DFT results

Cs2AlPu3O12 (space group R-3m) | r²SCAN | calculated energy band gap: 0.93 eV